r²SCAN run on perovskite ScYO3 finished: occupation n_4d per Y atom = 1.2, occupied Y 4d band center relative to the valence band maximum = -2.23 eV, occupation n_3d per Sc atom = 1.2, occupied Sc 3d band center relative to the valence band maximum = -2.28 eV, occupation n_2p per O atom = 5.0, occupied O 2p band center relative to the valence band maximum = -1.66 eV